Calculated properties

V2O5 in I4/mmm; DFT-PBEsol; cell volume 211.6 Å³; number of atoms in the cell 14; volume per atom 15.12 Å³
Zr$_2$Nb$_2$Cu in I4/mmm; DFT-r2SCAN; cell volume 186.8 Å³; number of atoms in the cell 10